Computed values

CdZn4S3Te2 (R3m)
functional: Stillinger-Weber (force field)
unit cell volume (hexagonal axes): 726.7 Å³
number of formula units Z: 3
volume per atom: 24.22 Å³

Hf2ZrO3 (P-62m)
functional: DFT (r2SCAN)
volume of the conventional unit cell: 151.3 Å³
number of atoms in the cell: 12

RbLi2YCl6 (R-3)
functional: SG4
unit-cell volume (hexagonal axes, 30 atoms): 867.5 Å³

zinc-blende CdSe
functional: HSE06+D3
volume of the unit cell (8 atoms): 221.7 Å³
volume per atom: 27.71 Å³

Y2LaSi6 (P6/mmm)
functional: DFT (r2SCAN)
cell volume: 179.5 Å³
number of atoms in the cell: 9
volume per atom: 19.95 Å³

CdPO3 (R-3)
functional: r2SCAN+rVV10
cell volume V (hexagonal axes): 392.4 Å³
number of atoms in the cell: 30

LiTiRuBi (F-43m)
functional: DFT (r2SCAN)
unit cell volume: 258.9 Å³
number of formula units Z: 4

MnFeNi2 (P4mm)
functional: MEAM (force field)
conventional cell volume (4 atoms): 46.26 Å³

CoPtSi4 (R-3m)
functional: DFT (PBEsol)
unit cell volume (hexagonal axes, Z = 3): 254.0 Å³
volume per atom: 14.11 Å³

Ba2SrCdS4 (Cmmm)
functional: DFT (r2SCAN)
unit cell volume (Z = 2): 467.1 Å³

Y2Al (Pnma)
functional: DFT (r2SCAN)
unit cell volume (12 atoms): 321.0 Å³

Mg3MoO6 (R-3)
functional: DFT (r2SCAN)
unit cell volume (hexagonal axes, Z = 6): 649.2 Å³

Mo3Rh (Pm-3n)
functional: DFT (PBEsol)
unit cell volume: 119.8 Å³
number of formula units Z: 2
volume per atom: 14.98 Å³

PdAuCu2Sn2 (Cmcm)
functional: PET-OMAD-S (machine-learned potential)
unit cell volume: 406.8 Å³
number of formula units Z: 4

Ti3SnC4 (P-43m)
functional: PET-OMat-S (machine-learned potential)
unit cell volume (Z = 1): 112.8 Å³
volume per atom: 14.10 Å³

SnGe (P21)
functional: DFT (PBEsol)
cell volume: 300.8 Å³
number of formula units Z: 6